Simulation summary

Calculations on La4Y3ScTe8 (R-3m, rhombohedral) with r²SCAN+rVV10 yield a cell volume V (hexagonal axes, 48 atoms) of 1477 Å³.

With DFT (r2SCAN), we obtain for Rb2VI5Br (I4mm) a unit cell volume (18 atoms) of 712.9 Å³.